formula, space group, case, method, remark, result
defect chalcopyrite Al2ZnSe4, -, Li at the Zn position, r2SCAN with HSE06 band edges, further charges may be stable, zero phonon line (electron capture at charge 0) 2.54 eV; relaxation energy (electron capture at charge 0) 0.57 eV; mean phonon energy (electron capture at charge 0) 30 meV; lower bound on the Huang Rhys factor (electron capture at charge 0) 18.9; classical barrier to nonradiative capture (electron capture at charge 0) 1.71 eV; emission peak if radiative (electron capture at charge 0) 1.97 eV
ThCl4, I41/amd, interstitial Th, r2SCAN+rVV10 with HSE06 band edges, "From another starting structure this defect rearranged the whole cell, so a lower form exists, its energies are upper limits, and its levels may be wrong", zero phonon line (electron capture at charge +4) 2.85 eV; relaxation energy (electron capture at charge +4) 0.74 eV; mean phonon energy (electron capture at charge +4) 22 meV; classical barrier to nonradiative capture (electron capture at charge +4) 1.51 eV; emission peak if radiative (electron capture at charge +4) 2.11 eV; emission width at 300 K (electron capture at charge +4) 0.47 eV
Al2O3, No. 33, "vacant Al site, site 4a: 0.18 0.35 0.2", r2SCAN with HSE06 band edges, -, zero phonon line (electron capture at charge -2) 4.26 eV; relaxation energy (electron capture at charge -2) 1.53 eV; mean phonon energy (electron capture at charge -2) 74 meV; lower bound on the Huang Rhys factor (electron capture at charge -2) 20.6; classical barrier to nonradiative capture (electron capture at charge -2) 1.21 eV; emission peak if radiative (electron capture at charge -2) 2.73 eV
TaGaSrO5, No. 15, Ti at the Ta position, r2SCAN with HSE06 band edges, -, zero phonon line (electron capture at charge 0) 4.11 eV; relaxation energy (electron capture at charge 0) 1.24 eV; mean phonon energy (electron capture at charge 0) 58 meV; lower bound on the Huang Rhys factor (electron capture at charge 0) 21.4; classical barrier to nonradiative capture (electron capture at charge 0) 1.67 eV; emission peak if radiative (electron capture at charge 0) 2.87 eV
BaTi2F10, C2/c, Y on Ba's site, r2SCAN with HSE06 band edges, further charges may be stable, zero phonon line (hole capture at charge 0) 4.44 eV; relaxation energy (hole capture at charge 0) 1.30 eV; mean phonon energy (hole capture at charge 0) 66 meV; lower bound on the Huang Rhys factor (hole capture at charge 0) 19.7; classical barrier to nonradiative capture (hole capture at charge 0) 1.89 eV; emission peak if radiative (hole capture at charge 0) 3.14 eV
Ca3Si8P14, No. 14, "Se at the P position, site multiplicity 4, Wyckoff letter e, coordinates 0.41 0.1 0.29", r2SCAN with HSE06 band edges, -, zero phonon line (hole capture at charge 0) 1.04 eV; relaxation energy (hole capture at charge 0) 0.61 eV; mean phonon energy (hole capture at charge 0) 25 meV; lower bound on the Huang Rhys factor (hole capture at charge 0) 24.9; classical barrier to nonradiative capture (hole capture at charge 0) 0.07 eV
cubic W2HfO8, -, "Nb at the W position, site 4a: 0.85 0.85 0.85", r2SCAN with HSE06 band edges, further charges may be stable, zero phonon line (electron capture at charge 0) 3.99 eV; relaxation energy (electron capture at charge 0) 1.16 eV; mean phonon energy (electron capture at charge 0) 79 meV; lower bound on the Huang Rhys factor (electron capture at charge 0) 14.7; classical barrier to nonradiative capture (electron capture at charge 0) 1.71 eV; emission peak if radiative (electron capture at charge 0) 2.82 eV
Na3SbO3, No. 217, H at an interstitial site, r2SCAN with HSE06 band edges, -, zero phonon line (hole capture at charge 0) 2.20 eV; relaxation energy (hole capture at charge 0) 1.48 eV; mean phonon energy (hole capture at charge 0) 29 meV; lower bound on the Huang Rhys factor (hole capture at charge 0) 50.6; classical barrier to nonradiative capture (hole capture at charge 0) 0.09 eV; emission peak if radiative (hole capture at charge 0) 0.73 eV
alpha-KHF2, -, vacant K site, r2SCAN with HSE06 band edges, further charges may be stable, zero phonon line (electron capture at charge 0) 6.37 eV; relaxation energy (electron capture at charge 0) 3.75 eV; emission peak if radiative (electron capture at charge 0) 2.62 eV; emission width at 300 K (electron capture at charge 0) 1.60 eV
beta-Ga2O3, C2/m, "Zn on Ga's site, site 4i at 0.09 0 0.29", HSE06, further charges may be stable, zero phonon line (electron capture at charge 0) 3.22 eV; relaxation energy (electron capture at charge 0) 1.25 eV; mean phonon energy (electron capture at charge 0) 52 meV; lower bound on the Huang Rhys factor (electron capture at charge 0) 23.9; classical barrier to nonradiative capture (electron capture at charge 0) 0.78 eV; emission peak if radiative (electron capture at charge 0) 1.97 eV
HTeO3, No. 33, "N at the O position, site 4a: 0.23 0.0 0.68", r2SCAN+rVV10 with HSE06 band edges, -, zero phonon line (electron capture at charge 0) 2.89 eV; relaxation energy (electron capture at charge 0) 1.14 eV; mean phonon energy (electron capture at charge 0) 108 meV; classical barrier to nonradiative capture (electron capture at charge 0) 0.68 eV; emission peak if radiative (electron capture at charge 0) 1.76 eV; emission width at 300 K (electron capture at charge 0) 0.84 eV
SnS2, No. 227, Sn on the S site, r2SCAN with HSE06 band edges, further charges may be stable, zero phonon line (hole capture at charge +2) 1.26 eV; relaxation energy (hole capture at charge +2) 0.52 eV; mean phonon energy (hole capture at charge +2) 24 meV; lower bound on the Huang Rhys factor (hole capture at charge +2) 21.5; classical barrier to nonradiative capture (hole capture at charge +2) 0.26 eV; emission peak if radiative (hole capture at charge +2) 0.74 eV
NbCu2KSe4, No. 40, "F at the Se position, site multiplicity 4, Wyckoff letter b, coordinates 0.25, 0.29, 0.49", r2SCAN+rVV10 with HSE06 band edges, -, zero phonon line (hole capture at charge 0) 1.31 eV; relaxation energy (hole capture at charge 0) 0.44 eV; mean phonon energy (hole capture at charge 0) 22 meV; lower bound on the Huang Rhys factor (hole capture at charge 0) 20.1; classical barrier to nonradiative capture (hole capture at charge 0) 0.43 eV; emission peak if radiative (hole capture at charge 0) 0.87 eV
Al2Ag2Te3S, No. 5, vacant S site, r2SCAN+rVV10 with HSE06 band edges, -, zero phonon line (hole capture at charge -1) 1.62 eV; relaxation energy (hole capture at charge -1) 0.21 eV; mean phonon energy (hole capture at charge -1) 19 meV; lower bound on the Huang Rhys factor (hole capture at charge -1) 11.2; classical barrier to nonradiative capture (hole capture at charge -1) 2.36 eV; emission peak if radiative (hole capture at charge -1) 1.41 eV
Cd4SeS3, No. 31, "N at the S position, site 2a: 0 0.83 0.11", r2SCAN+rVV10 with HSE06 band edges, -, zero phonon line (electron capture at charge 0) 1.43 eV; relaxation energy (electron capture at charge 0) 0.30 eV; mean phonon energy (electron capture at charge 0) 24 meV; lower bound on the Huang Rhys factor (electron capture at charge 0) 12.6; classical barrier to nonradiative capture (electron capture at charge 0) 1.03 eV; emission peak if radiative (electron capture at charge 0) 1.12 eV
CuAu-I-type Ga2SbAs, -, O at the As position, r2SCAN+rVV10 with HSE06 band edges, further charges may be stable, zero phonon line (electron capture at charge +1) 0.41 eV; relaxation energy (electron capture at charge +1) 0.05 eV; emission peak if radiative (electron capture at charge +1) 0.36 eV; emission width at 300 K (electron capture at charge +1) 0.12 eV
TiSiO4, F-43m, interstitial Si, r2SCAN with HSE06 band edges, further charges may be stable, zero phonon line (electron capture at charge +2) 3.49 eV; relaxation energy (electron capture at charge +2) 1.21 eV; emission peak if radiative (electron capture at charge +2) 2.28 eV; emission width at 300 K (electron capture at charge +2) 0.68 eV
V2O3(SeO3)2, P21/c, "Si on V's site, site 4e at 0.04 0.17 0.43", r2SCAN+rVV10 with HSE06 band edges, further charges may be stable, zero phonon line (electron capture at charge 0) 2.03 eV; relaxation energy (electron capture at charge 0) 1.00 eV; mean phonon energy (electron capture at charge 0) 67 meV; lower bound on the Huang Rhys factor (electron capture at charge 0) 15.0; classical barrier to nonradiative capture (electron capture at charge 0) 0.26 eV; emission peak if radiative (electron capture at charge 0) 1.03 eV
YInO3, P63cm, "N on O's site, site 4b at 1/3 2/3 0.24", r2SCAN with HSE06 band edges, -, zero phonon line (hole capture at charge -1) 1.96 eV; relaxation energy (hole capture at charge -1) 0.98 eV; mean phonon energy (hole capture at charge -1) 40 meV; lower bound on the Huang Rhys factor (hole capture at charge -1) 24.5; classical barrier to nonradiative capture (hole capture at charge -1) 0.25 eV; emission peak if radiative (hole capture at charge -1) 0.98 eV
2H-WSe2, -, Se on the W site, HSE06, -, zero phonon line (hole capture at charge -1) 0.89 eV; relaxation energy (hole capture at charge -1) 0.04 eV; emission peak if radiative (hole capture at charge -1) 0.86 eV; emission width at 300 K (hole capture at charge -1) 0.10 eV
CdI2-type HfS2, -, Ta at the Hf position, r2SCAN+rVV10 with HSE06 band edges, -, zero phonon line (hole capture at charge 0) 1.19 eV; relaxation energy (hole capture at charge 0) 0.28 eV; mean phonon energy (hole capture at charge 0) 32 meV; lower bound on the Huang Rhys factor (hole capture at charge 0) 8.6; classical barrier to nonradiative capture (hole capture at charge 0) 0.74 eV; emission peak if radiative (hole capture at charge 0) 0.91 eV
Dy2O3, No. 206, "Na at the Dy position, site 8a: 0 0 0", DD-RSH-CAM, further charges may be stable, zero phonon line (electron capture at charge -1) 4.48 eV; relaxation energy (electron capture at charge -1) 1.47 eV; mean phonon energy (electron capture at charge -1) 43 meV; lower bound on the Huang Rhys factor (electron capture at charge -1) 34.1; classical barrier to nonradiative capture (electron capture at charge -1) 1.54 eV; emission peak if radiative (electron capture at charge -1) 3.01 eV
BaMgBiF, P4/nmm, C on Bi's site, r2SCAN+rVV10 with HSE06 band edges, -, zero phonon line (electron capture at charge 0) 0.81 eV; relaxation energy (electron capture at charge 0) 0.29 eV; mean phonon energy (electron capture at charge 0) 30 meV; lower bound on the Huang Rhys factor (electron capture at charge 0) 9.8; classical barrier to nonradiative capture (electron capture at charge 0) 0.23 eV; emission peak if radiative (electron capture at charge 0) 0.51 eV
CaS2C2N2, No. 15, vacant Ca site, r2SCAN with HSE06 band edges, -, zero phonon line (electron capture at charge -1) 2.86 eV; relaxation energy (electron capture at charge -1) 0.85 eV; mean phonon energy (electron capture at charge -1) 57 meV; classical barrier to nonradiative capture (electron capture at charge -1) 1.20 eV; emission peak if radiative (electron capture at charge -1) 2.02 eV; emission width at 300 K (electron capture at charge -1) 0.58 eV
DyPSe3S, No. 2, N at the S position, r2SCAN+rVV10 with HSE06 band edges, -, zero phonon line (electron capture at charge 0) 1.24 eV; relaxation energy (electron capture at charge 0) 0.53 eV; mean phonon energy (electron capture at charge 0) 33 meV; lower bound on the Huang Rhys factor (electron capture at charge 0) 16.2; classical barrier to nonradiative capture (electron capture at charge 0) 0.24 eV; emission peak if radiative (electron capture at charge 0) 0.71 eV
AgNbP2O8, No. 12, "N at the O position, 8j, frac. coords. 0.08 0.26 0.67", r2SCAN with HSE06 band edges, further charges may be stable, zero phonon line (electron capture at charge 0) 1.83 eV; relaxation energy (electron capture at charge 0) 0.84 eV; mean phonon energy (electron capture at charge 0) 77 meV; classical barrier to nonradiative capture (electron capture at charge 0) 0.29 eV; emission peak if radiative (electron capture at charge 0) 0.99 eV; emission width at 300 K (electron capture at charge 0) 0.63 eV
X2-Y2SiO5, -, Y self-interstitial, r2SCAN with HSE06 band edges, further charges may be stable, zero phonon line (hole capture at charge +2) 4.83 eV; relaxation energy (hole capture at charge +2) 1.53 eV; emission peak if radiative (hole capture at charge +2) 3.30 eV; emission width at 300 K (hole capture at charge +2) 0.75 eV
CdMgTeSe, No. 160, vacant Te site, r2SCAN+rVV10 with HSE06 band edges, -, zero phonon line (electron capture at charge +2) 1.12 eV; classical barrier to nonradiative capture (electron capture at charge +2) 0.00 eV
zircon VScO4, -, H at an interstitial site, DD-RSH-CAM, further charges may be stable, zero phonon line (hole capture at charge 0) 3.08 eV; relaxation energy (hole capture at charge 0) 1.36 eV; mean phonon energy (hole capture at charge 0) 91 meV; classical barrier to nonradiative capture (hole capture at charge 0) 0.54 eV; emission peak if radiative (hole capture at charge 0) 1.72 eV
Al2SiTe, No. 122, Te on the Al site, r2SCAN+rVV10 with HSE06 band edges, -, zero phonon line (hole capture at charge -1) 0.89 eV; relaxation energy (hole capture at charge -1) 0.16 eV; mean phonon energy (hole capture at charge -1) 24 meV; lower bound on the Huang Rhys factor (hole capture at charge -1) 6.6; classical barrier to nonradiative capture (hole capture at charge -1) 0.82 eV; emission peak if radiative (hole capture at charge -1) 0.73 eV
Ti6Li2O13, No. 12, "F at the O position, atomic position 4i: 0.16, 0, 0.9", r2SCAN with HSE06 band edges, further charges may be stable, zero phonon line (hole capture at charge 0) 3.87 eV; relaxation energy (hole capture at charge 0) 0.78 eV; mean phonon energy (hole capture at charge 0) 88 meV; lower bound on the Huang Rhys factor (hole capture at charge 0) 8.9; classical barrier to nonradiative capture (hole capture at charge 0) 3.08 eV; emission peak if radiative (hole capture at charge 0) 3.09 eV
TaYBa2O6, No. 87, Ba on the Y site, r2SCAN with HSE06 band edges, -, zero phonon line (electron capture at charge 0) 3.92 eV; relaxation energy (electron capture at charge 0) 1.60 eV; mean phonon energy (electron capture at charge 0) 53 meV; classical barrier to nonradiative capture (electron capture at charge 0) 0.84 eV; emission peak if radiative (electron capture at charge 0) 2.32 eV; emission width at 300 K (electron capture at charge 0) 0.78 eV